DFT results

[HSE06] trigonal rubidium aluminum molybdate (P-3m1, #164): theoretical E_g = 5.60 eV
[LDA] tetragonal Y2LuLaO6 (I-42m, #121): theoretical E_g = 2.80 eV
[PBE+D3(BJ)] zinc-blende boron phosphide: theoretical E_g = 1.22 eV; vs experiment: band gap = 2.0 eV (298 K)
[r2SCAN] triclinic YAs2P3 (P-1, #2): theoretical E_g = 0.37 eV
[HSE06] Li2SrCaP2 (P-3m1): theoretical E_g = 1.89 eV
[HSE06@PBE] CaC2-type barium peroxide: theoretical E_g = 3.95 eV
[HSE06] rhombohedral BeK2Cs2P2 (R-3m, #166): theoretical E_g = 1.98 eV
[LDA] tetragonal Ru2CaGe2 (I4/mmm, #139): theoretical E_g = 0.00 eV